DFT results

Si3O4 (space group Pbam, No. 55) by PBEsol -> volume of the conventional unit cell 140.5 Å³, number of formula units Z 2
MoAl (space group R-3m) by PBE -> volume of the conventional unit cell (hexagonal axes) 94.00 Å³, number of formula units Z 3, volume per atom 15.67 Å³
radium chromium sulfide (RaCrS2) (space group P4/nmm, No. 129) by LDA -> volume of the conventional unit cell (8 atoms) 185.2 Å³
Ti-Sn compound Ti3Sn (space group Fm-3m, No. 225) by PBE -> volume of the conventional unit cell 290.8 Å³, number of formula units Z 4